Simulation summary

## CaFe₂(PO₄)₂ in #15
r2SCAN+U results
total magnetic moment per atom: 0.31 Bohr magnetons per atom

## CoGa₂O₅ in #166
r2SCAN+U results
total magnetic moment per atom: 0.00 Bohr magnetons per atom

## CoPd₄Pt in #12
r2SCAN results
total magnetic moment per atom: 0.65 Bohr magnetons per atom

## L12 LiAl₃
r2SCAN results
total magnetic moment per atom: 0.00 Bohr magnetons per atom

## SrMnSi₂O₆ in #15
r2SCAN+U results
total magnetic moment per atom: 0.00 Bohr magnetons per atom

## C₆H₁₈FeHgN₄Sb₂Se₅ in #2
r2SCAN+rVV10 results
total magnetic moment per atom: 0.00 Bohr magnetons per atom

## BaAs₂S₄ in #9
HSEsol results
total magnetic moment per atom: 0.00 Bohr magnetons per atom

## Sr₂Co(BO₃)₂ in #12
r2SCAN+U results
total magnetic moment per atom: 0.00 Bohr magnetons per atom

## YbPo in #225
r2SCAN results
total magnetic moment per atom: 0.00 Bohr magnetons per atom

## LiBe₃B₄N in #187
r2SCAN results
total magnetic moment per atom: 0.00 Bohr magnetons per atom

## Ga5Sb4P in I-4
r2SCAN results
total magnetic moment per atom: 0.00 Bohr magnetons per atom

## RhCo in #221
r2SCAN results
total magnetic moment per atom: 1.63 Bohr magnetons per atom

## BaSr₂MoSe₆ in #140
r2SCAN results
remark: the magnetic order is undecided
total magnetic moment per atom: 0.00 Bohr magnetons per atom

## AuSiP in #160
rev-vdW-DF2 results
total magnetic moment per atom: 0.00 Bohr magnetons per atom

## Sm₃WO₆(BO₃) in #173
r2SCAN+rVV10 results
remark: 4f moments left out
total magnetic moment per atom: 0.00 Bohr magnetons per atom

## VFeGa, (110) slab, ca. 10 Å thick, outermost gallium exchanged for indium
optB88-vdW results
total magnetic moment per atom: 0.04 Bohr magnetons per atom